Computed values

With DFT-HSE06, we obtain for the (0001) surface plane of rhombohedral Ti₃Nb₂Al₂ intermetallic (space group No. 166) (thickness t = 20.0 Å) an E_vac − E_F of 3.06 eV.
With DFT-PBEsol, we obtain for the (001) surface plane of tetragonal Ta₂Mo intermetallic (space group No. 129) (thickness t = 9.8 Å) an E_vac − E_F of 4.26 eV.